DFT results

PET-OMat-S (machine-learned potential) gives In5P4Sb (R3m) a cell volume (hexagonal axes) of 848.2 Å³ and a number of atoms in the cell of 30.
GGA-PBE gives hexagonal CrNbVN₃ (P-62c, No. 190) a cell volume (12 atoms) of 121.8 Å³.
GGA-PBE predicts that orthorhombic FeNiCdZn (Pmm2, No. 25) has a cell volume (4 atoms) of 57.56 Å³ and a volume per atom of 14.39 Å³.
GGA-PBEsol gives V6NiP (P3) a cell volume (Z = 3) of 290.8 Å³.
r2SCANh predicts that hexagonal Y₂Mo₃N₆ (P6₃/mcm, No. 193) has a cell volume (22 atoms) of 257.4 Å³.
GGA-PBEsol gives SrSnSb (R3) a cell volume (hexagonal axes) of 1241 Å³, a number of formula units Z of 12 and a volume per atom of 34.46 Å³.
BLYP gives zinc-blende BeSe (F-43m, No. 216) a cell volume (8 atoms) of 144.3 Å³ and a volume per atom of 18.03 Å³.
GGA-PBEsol predicts that LaScV2O8 (I-4m2) has a cell volume of 318.8 Å³ and a number of formula units Z of 2.
r²SCAN gives LiAgGa2Te4 (I-42m) a cell volume (16 atoms) of 481.5 Å³.
PET-MAD-S 1.6 (machine-learned potential) predicts that tetragonal YNi₂Si₂ (I4/mmm, No. 139) has a cell volume (10 atoms) of 147.8 Å³.
DFT-LDA predicts that PtB2 (Pmmn) has a cell volume of 58.13 Å³ and a number of formula units Z of 2.
SevenNet-l3i5+D3(BJ) (machine-learned potential) gives tetragonal MgBeSe₂ (I-42d, No. 122) a cell volume (16 atoms) of 333.8 Å³.
PET-OMat-S (machine-learned potential) gives hexagonal NiCo₂SiGe (P-6m2, No. 187) a cell volume of 61.96 Å³, a number of formula units Z of 1 and a volume per atom of 12.39 Å³.
GAM predicts that hexagonal BaAgBi (P6₃/mmc, No. 194) has a cell volume of 221.1 Å³, a number of atoms in the cell of 6 and a volume per atom of 36.85 Å³.
rSCAN gives Ta2WMo2 (Fmmm) a cell volume of 330.2 Å³ and a number of formula units Z of 4.
PET-OMat-S (machine-learned potential) gives cubic PtSi (P2₁3, No. 198) a cell volume of 122.9 Å³ and a number of formula units Z of 4.
r2SCAN+rVV10 predicts that monoclinic IOCl (P2₁/c, No. 14) has a cell volume of 289.0 Å³ and a number of formula units Z of 4.
r²SCAN predicts that monoclinic FeSiO₃(OH) (Pm, No. 6) has a cell volume (7 atoms) of 56.42 Å³.
r²SCAN predicts that monoclinic TiSn₃S₆Se₂ (C2/m, No. 12) has a cell volume (Z = 2) of 569.2 Å³.
MACE-MPA-0 (machine-learned potential) predicts that tetragonal Mg₂Hg₄MnZnTe₈ (I-42m, No. 121) has a cell volume of 1121 Å³ and a number of atoms in the cell of 32.
rev-vdW-DF2 gives orthorhombic PbMgSe₂ (Amm2, No. 38) a cell volume (Z = 2) of 210.1 Å³.
r2SCAN+D4 gives Y3C4I2 (C2/m) a cell volume (Z = 2) of 380.3 Å³ and a volume per atom of 21.13 Å³.
N12 gives Na2BePbP2 (P3m1) a cell volume (6 atoms) of 127.8 Å³.
PET-MAD-S 1.6 (machine-learned potential) predicts that cubic RbRaF₆ (Pm-3, No. 200) has a cell volume of 124.8 Å³ and a number of formula units Z of 1.